DFT results

* BiUS₄ (space group #10): r2SCAN+rVV10 nearest-neighbour U–S distance 2.58 angstrom, nearest-neighbour Bi–S distance 2.81 angstrom
* CsPbYI₆ (space group #149): r2SCAN+rVV10 nearest-neighbour Y–I distance 3.04 angstrom, nearest-neighbour Pb–I distance 3.21 angstrom, nearest-neighbour Cs–I distance 3.75 angstrom
* Na₃ThPa₂Te₆ (space group #2): r2SCAN+rVV10 nearest-neighbour Na–Te distance 3.06 angstrom, nearest-neighbour Pa–Te distance 3.11 angstrom, nearest-neighbour Th–Te distance 3.13 angstrom
* VTeS (space group #12): r2SCAN+rVV10 nearest-neighbour V–S distance 2.33 angstrom, nearest-neighbour V–Te distance 2.76 angstrom
* RbAg₃Ca₄F₁₂ (space group #204): r²SCAN nearest-neighbour Ca–F distance 2.25 angstrom, nearest-neighbour Ag–F distance 2.38 angstrom, nearest-neighbour Rb–F distance 3.01 angstrom
* C12H16O3 (space group P21): r2SCAN+rVV10 nearest-neighbour H–O distance 0.98 angstrom, nearest-neighbour C–H distance 1.08 angstrom, nearest-neighbour C–O distance 1.22 angstrom, nearest-neighbour spacing d(C–C) 1.39 angstrom
* CaYCu2Ga4 (space group Amm2): r²SCAN nearest-neighbour spacing d(Ga–Ga) 2.54 angstrom, nearest-neighbour Cu–Ga distance 2.57 angstrom, nearest-neighbour Ca–Cu distance 2.91 angstrom, nearest-neighbour Y–Cu distance 2.93 angstrom
* SrIn₅ (space group #191): r²SCAN nearest-neighbour spacing d(In–In) 3.00 angstrom, nearest-neighbour Sr–In distance 3.56 angstrom